Formula	Symmetry	Theory	C_V at 50 K [J/(mol K)]	C_V at 100 K [J/(mol K)]	C_V at 200 K [J/(mol K)]	C_V at 298 K [J/(mol K)]	C_V at 600 K [J/(mol K)]	C_V at 1000 K [J/(mol K)]	experiment
GeO5Sr3	P4/ncc, #130	r²SCAN	42.3	99.9	158.4	184.5	211.5	219.6	-
K2PdS2	Immm, #71	r²SCAN	40.0	80.0	108.5	117.0	122.5	124.0	-
Li4O5W	P-1, #2	r²SCAN	16	58	140	184	229	242	-
wurtzite CoO	P63mc	r2SCAN+U	7.8	17.8	32.2	39.8	47.0	48.8	CoO (Fm-3m): heat capacity = 55.06 J/(mol K) (298.15 K)
AgF6FeZn	P-31c, #163	r2SCAN+U	51.3	104.4	168.3	194.4	216.0	221.4	-
EuSbO4	P21/c	r²SCAN	17.4	47.4	91.2	114.6	138.6	145.2	-
Eu(CH3ON)2(HCO2)3	C2	r²SCAN	85	180	258	305	420	503	-
Cl4CrLi2	C2/c, #15	r2SCAN+U	42.7	98.0	145.6	160.3	170.8	172.9	-
CuHPO4	R-3	r²SCAN	16.1	42.7	80.5	105.0	142.1	157.5	-
AlGa2Te3	C2/m, #12	r2SCAN+rVV10	60.0	102.0	132.6	141.0	147.6	148.8	-
ZnVSiO5	P-1	r2SCAN+U	17.6	51.2	105.6	137.6	177.6	191.2	-
As2S2Se	P21/c, #14	r2SCAN+rVV10	40.5	74.5	104.5	114.5	122.0	123.5	-
Co(BF4)F	C2/c	r2SCAN+U	31.5	64.4	103.6	126.0	156.1	167.3	-
AgGaS4Zn2	I-42m, #121	r²SCAN	55.2	107.2	162.4	180.8	194.4	197.6	-
Cs2Mg(SCN)4·2H2O	C2/c, #15	r2SCAN+rVV10	124	212	309	359	426	462	-
Ag2O6TeTi	R3, #146	r²SCAN	51	94	158	194	232	243	-
LaNiIO6	P312	r²SCAN	28.8	70.2	133.2	169.2	207.0	217.8	-
DyO6SbSr2	P21/c, #14	r²SCAN	41	100	168	202	235	244	-
F5InMg	C2/c, #15	r²SCAN	28.0	71.4	122.5	145.6	165.9	171.5	-
MoSe4W	P-6m2, #187	r2SCAN+rVV10	30.6	81.0	124.8	137.4	146.4	148.8	-
In2SSe2	C2/m, #12	r2SCAN+rVV10	47.0	86.0	111.5	118.5	123.0	124.0	-
Ca2O8Zr3	C2/m, #12	r²SCAN	31	98	200	254	303	316	-
Ca2ZnSnO5	Cmc21	r²SCAN	25.2	73.8	145.8	180.0	211.5	219.6	-
Cu2F6Y	C2/m, #12	r²SCAN	49.5	110.7	175.5	198.9	217.8	222.3	-
Cd2HgTe3	Cc, #9	r2SCAN+rVV10	84.0	124.8	142.2	146.4	148.8	149.4	-
InScSe2	R-3m, #166	r2SCAN+rVV10	44.8	74.8	92.0	96.0	98.8	99.6	-
A15 IrNb3	-	r²SCAN	26.0	63.6	88.0	94.0	98.4	99.2	-
Cs3Sr2PaS6	C2/m	r2SCAN+rVV10	115	206	268	284	295	298	-
Fr2TcCl6	Fm-3m	r2SCAN+rVV10	94.5	153.9	198.9	211.5	221.4	223.2	-
Ca2TiSn2O8	C2/m	r²SCAN	31	94	196	250	302	316	-
FeO7P2Zn	P-1, #2	r2SCAN+U	29	77	142	182	238	260	-
Nb3VS6	P6322	r²SCAN	23	88	179	213	240	246	-